First-principles data

- LiTi$_2$Cl$_6$ in P-1, element: Ti: PBEsol+U+V (U and V by linear response) maximum local magnetic moment (PBEsol+U+V) 1.20 Bohr magnetons